Crystal	Symmetry	Case	Method	H adsorption energy (r2SCAN) [eV]	S adsorption energy (r2SCAN) [eV]	E_ads(H) − E_ads(S) (r2SCAN) [eV]
rhombohedral La₂Zn₁₇	R3̄m	(101̄1) slab, slab: large	r²SCAN	-0.34	-2.06	1.72